Hg2CdS3 (Cc) by GW (G0W0@r2SCAN) → calculated E_gap 0.8 eV
Tl2Ni(SeO4)2·6H2O (P21/c) by HSE06 → calculated E_gap 5.3 eV
Sc3Ti5C8 (R-3m) by PBEsol → calculated E_gap 0.0 eV
BaIrSiO6 (P312) by MN15-L → calculated E_gap 0.0 eV
calcium magnesium oxide (Ca3MgO4) (P4/mmm) by HSE06 → calculated E_gap 5.5 eV
Fe5Si3O12 (Cc) by r2SCAN → calculated E_gap 0.2 eV
ZnSnGe2Cl8 (P-1) by HSE06 → calculated E_gap 3.8 eV
Sc2SiTe (R-3m) by r2SCAN → calculated E_gap 0.0 eV